First-principles data

With DFT (r2SCAN), we obtain for BaSn2AsN in P-1 a calculated density of 4.58 g/cc, an energy relative to competing phases of 61 meV per atom, a cohesion energy of 3.75 eV atom⁻¹ and a DOS(EF) of 0.08 per eV per atom.